Simulation summary

| Crystal | Space group | Functional | Result |
|---|---|---|---|
| TaVMn2 | Pmma | r²SCAN | magnitude of the Ta spin magnetic moment with spin-orbit coupling 0.30 μB; magnitude of the V spin magnetic moment with spin-orbit coupling 1.61 μB; total ms (with SOC) 0.50 μB per formula unit |
| Ca2MgReN4 | Pmn21 | r²SCAN | magnitude of the Re spin magnetic moment with spin-orbit coupling 0.26 μB |
| Nb2CrPt9 | P4/mmm | r²SCAN | magnitude of the Cr spin magnetic moment with spin-orbit coupling 3.55 μB; total ms (with SOC) 4.24 μB per formula unit |
| triclinic CuWO4 | - | r²SCAN | magnitude of the Cu spin magnetic moment with spin-orbit coupling 0.68 μB |
| NiPt2 | Cmcm | r²SCAN | magnitude of the Ni spin magnetic moment with spin-orbit coupling 0.97 μB; total ms (with SOC) 1.41 μB per formula unit |
| CuSnF6 | C2/c | r²SCAN | magnitude of the Cu spin magnetic moment with spin-orbit coupling 0.80 μB; total ms (with SOC) 1.00 μB per formula unit |
| Tl2MgNpSe4 | P2/m | r2SCAN+rVV10 | magnitude of the Np spin magnetic moment with spin-orbit coupling 2.90 μB |
| Li2PaWO6 | P-1 | r²SCAN | magnitude of the W spin magnetic moment with spin-orbit coupling 0.35 μB; total ms (with SOC) 0.94 μB per formula unit |
| TlSrUBr6 | P-31c | r2SCAN+U | magnitude of the U spin magnetic moment with spin-orbit coupling 2.68 μB; total ms (with SOC) 2.90 μB per formula unit |
| VRh4Zn2Sn | P4/mmm | r²SCAN | magnitude of the V spin magnetic moment with spin-orbit coupling 1.31 μB |
| Rb2BaPuF8 | I-4m2 | r2SCAN+U | magnitude of the Pu spin magnetic moment with spin-orbit coupling 3.45 μB; total ms (with SOC) 3.85 μB per formula unit |
| NiInIO6 | P42nm | r²SCAN | magnitude of the Ni spin magnetic moment with spin-orbit coupling 1.65 μB |
| Rb4LaCe3Te8 | R-3m | r2SCAN+rVV10 | magnitude of the Ce spin magnetic moment with spin-orbit coupling 1.03 μB; total ms (with SOC) 0.99 μB per formula unit |
| Tl2Fe(CO3)2 | C2/m | r2SCAN+U+rVV10 | magnitude of the Fe spin magnetic moment with spin-orbit coupling 3.49 μB |
| Sr2FeCuSn4 | Amm2 | r²SCAN | magnitude of the Fe spin magnetic moment with spin-orbit coupling 2.77 μB |
| TlMgRuF6 | Cm | r²SCAN | magnitude of the Ru spin magnetic moment with spin-orbit coupling 0.63 μB |